Computed values

When Ge2N2O [Cmc21] (+2% uniaxial strain along [010], other dimensions held) is calculated with PBEsol, the lowest zone-center optical phonon frequency (negative if imaginary) is 136.9 cm⁻¹, the mean electronic dielectric constant ε_∞ is 4.157 and the n_avg (long-wavelength limit, mean over directions) is 2.039. In the lab, Ge2N2O (phase not stated) shows a refractive index of 1.8 (film, GeO2 layer nitrided by long ammonia anneal).
We ran PBEsol on tetragonal ordered Mg0.5Cd0.5Co [P4/mmm, No. 123] (remark: not the ground state) and found that its lowest zone-center optical phonon frequency (negative if imaginary) is -31.34 cm⁻¹.
When orthorhombic tin platinum oxide (SnPtO4) [Cmmm, No. 65] is calculated with PBEsol, the lowest zone-center optical phonon frequency (negative if imaginary) is -84.12 cm⁻¹.
When tetragonal copper hafnium phosphide (CuHf2P3) [P-4m2, No. 115] is calculated with HSE06, the lowest zone-center optical phonon frequency (negative if imaginary) is 56.72 cm⁻¹.
We ran PET-OMat-S (machine-learned potential) on monoclinic Pd2SiGe2 [Cm, No. 8] and found that its lowest zone-center optical phonon frequency (negative if imaginary) is 41.81 cm⁻¹.
When trigonal platinum ditelluride (PtTe2) [P-3m1, No. 164] (under +2.25% shear between [1-100] and [11-20]) is calculated with PET-MAD-S 1.6 (machine-learned potential), the lowest zone-center optical phonon frequency (negative if imaginary) is 101.3 cm⁻¹.
When trigonal tantalum niobium vanadium nitride (TaNb2VN4) [P3m1, No. 156] is calculated with PBEsol, the lowest zone-center optical phonon frequency (negative if imaginary) is 122.1 cm⁻¹.
When tetragonal YZr2Ni2 intermetallic [I4/mmm, No. 139] is calculated with r2SCAN, the lowest zone-center optical phonon frequency (negative if imaginary) is 106.0 cm⁻¹.